Calculated properties

At the PBEsol+U level, tetragonal MgZn₃Te₄ [P4̄m2] shows a cell volume (8 atoms) of 232.0 Å³.
According to DFT-PBE, tetragonal NbWGe₄ [P4/mmm] has a cell volume (6 atoms) of 96.70 Å³.
At the r2SCAN+rVV10 level, monoclinic Sc₄PBr₅ [C2/m] shows a cell volume of 479.4 Å³, a number of formula units Z of 2 and a volume per atom of 23.97 Å³.
At the PET-OMat-S (machine-learned potential) level, monoclinic Ga₂SeTe₂ [Cm] shows a cell volume of 312.0 Å³ and a number of atoms in the cell of 10.
At the r2SCAN+rVV10 level, tetragonal Tl₂ZnGeTe₄ [I4̄2m] shows a cell volume (Z = 2) of 486.9 Å³.
At the hybrid DFT (HSE06) level, tetragonal cadmium diarsenide [I4₁22] shows a cell volume of 305.9 Å³ and a number of formula units Z of 4.
At the r2SCAN+D4 level, orthorhombic bismuth(III) phosphate [Cmcm] shows a cell volume (Z = 4) of 318.0 Å³.
At the DFT-PBEsol level, CaIrSi3 [I4mm] shows a cell volume of 170.9 Å³ and a number of atoms in the cell of 10.
According to DFT (r2SCAN), cubic Laves phase HfZn₂ has a cell volume (Z = 8) of 386.3 Å³.
At the r2SCAN+rVV10 level, monoclinic tin selenohypodiphosphate [P2₁/c] shows a cell volume (Z = 2) of 517.0 Å³.
At the SevenNet-l3i5 (machine-learned potential) level, triclinic TlHgInBr₃Cl₃ [P1] shows a cell volume of 318.6 Å³ and a number of formula units Z of 1.
At the DFT-PBE level, monoclinic TaMoC₂ [C2/m] shows a cell volume (Z = 6) of 260.4 Å³.
According to DFT-PBEsol, cubic TiV₂Mo [F4̄3m] has a cell volume of 227.0 Å³, a number of atoms in the cell of 16 and a volume per atom of 14.19 Å³.
At the DFT-PBE level, cubic LiLaH₃ [Pm3̄m] shows a cell volume (5 atoms) of 53.85 Å³.
According to r2SCAN+D4, orthorhombic CaGa [Pnma] has a cell volume of 208.1 Å³ and a number of formula units Z of 4.
According to r2SCAN+rVV10, monoclinic C₄H₃NO₄S₄ [P2₁/c] has a cell volume (64 atoms) of 800.6 Å³.